Task: estimate the r²SCAN result for LaMg5In7 [Imm2].
Answer: second-order elastic constant C11 65.9 GPa, second-order elastic constant C12 37.0 GPa, second-order elastic constant C13 29.1 GPa, second-order elastic constant C22 61.3 GPa, second-order elastic constant C23 37.1 GPa and second-order elastic constant C33 96.5 GPa

Task: estimate the r²SCAN result for the (10-11) surface plane of lithium gold sulfide (Li₃Au₅S₄) [R-3m, #166] (remark: perhaps lowered by a distortion).
Answer: surface formation energy 0.48 J/m²